Ga₃SnRu₄(BO₃)₈ in P1̄ by DFT (r2SCAN) => cell volume (Z = 1) 363.2 Å³
half-Heusler HfIrAs in F4̄3m by WC => cell volume (12 atoms) 224.6 Å³
ZnBeO₂ in Pna2₁ by r2SCANh => cell volume 143.0 Å³, number of atoms in the cell 16, volume per atom 8.940 Å³
Ti₃SiO₈ in P2₁/m by r2SCAN+U => cell volume (24 atoms) 252.5 Å³
VPtS4 in P2/m by PBE+D3(BJ) => cell volume 104.2 Å³, number of formula units Z 1
VRhSn in F-43m by DFT-PBEsol => cell volume (12 atoms) 214.0 Å³
MgCdHgZnS4 in Pm by hybrid DFT (HSE06) => cell volume (8 atoms) 187.2 Å³
Ca₂Ni₃As in R3̄m by DFT-PBEsol => cell volume (hexagonal axes) 278.5 Å³, number of formula units Z 3
Ca₂RhPt₃ in R3̄m by DFT (r2SCAN) => cell volume (hexagonal axes) 330.1 Å³, number of atoms in the cell 18
AcSe in Fm3̄m by r2SCAN+rVV10 => cell volume (8 atoms) 248.7 Å³, volume per atom 31.09 Å³
Tb₂Mg₇Ru in P4/mmm by DFT-PBEsol => cell volume 229.5 Å³, number of atoms in the cell 10
ZrMoN2 in P3m1 by DFT (r2SCAN) => cell volume (Z = 3) 133.0 Å³, volume per atom 11.09 Å³